Computed values

Formula, Symmetry, Functional, Result
C18H20CuN4O6, P-1, r²SCAN+rVV10, effective density of valence states at 300 K 3.2e+20 per cm³; distance to the next valence band of its spin 0.53 eV; distance to the valence top of the other spin 0.56 eV
RbNpO5C, Pmn21, r²SCAN, effective density of valence states at 300 K 5.1e+20 per cm³; distance to the next valence band of its spin 0.00 eV; distance to the valence top of the other spin 1.75 eV
PuBaTl2Cl8, P2/m, r²SCAN+rVV10, effective density of valence states at 300 K 2e+19 per cm³; distance to the next valence band of its spin 0.30 eV; distance to the valence top of the other spin 0.03 eV
VNp3Rb3S8, R-3m, r²SCAN+rVV10, effective density of valence states at 300 K 3.1e+20 per cm³; distance to the next valence band of its spin 0.00 eV; distance to the valence top of the other spin 1.69 eV
SnNpHgCl6, P312, r²SCAN+rVV10, effective density of valence states at 300 K 3.3e+19 per cm³; distance to the next valence band of its spin 0.95 eV; distance to the valence top of the other spin 0.17 eV
GdTa4O12, Pm, r²SCAN, effective density of valence states at 300 K 1.9e+20 per cm³; distance to the next valence band of its spin 0.00 eV; distance to the valence top of the other spin 0.07 eV
PuBaLiS3, P21/m, r²SCAN+rVV10, effective density of valence states at 300 K 2.3e+19 per cm³; distance to the next valence band of its spin 0.23 eV; distance to the valence top of the other spin 1.64 eV
Eu(H2PO4)2·H2O, P-1, r²SCAN+rVV10, effective density of valence states at 300 K 7.1e+21 per cm³; distance to the next valence band of its spin 0.00 eV
VYKCl6, P-31c, r²SCAN+U+rVV10, effective density of valence states at 300 K 2.6e+21 per cm³; distance to the next valence band of its spin 0.00 eV; distance to the valence top of the other spin 2.42 eV
TiScFe2O6, R3, r²SCAN+U, effective density of valence states at 300 K 2.1e+21 per cm³; distance to the next valence band of its spin 1.77 eV; distance to the valence top of the other spin 1.23 eV
fresnoite-type V3K2O8, -, r²SCAN+U, effective density of valence states at 300 K 3.9e+20 per cm³; distance to the next valence band of its spin 0.00 eV; distance to the valence top of the other spin 2.09 eV
Yb2TeO6, P321, r²SCAN, effective density of valence states at 300 K 8.6e+20 per cm³; distance to the next valence band of its spin 0.00 eV; distance to the valence top of the other spin 0.44 eV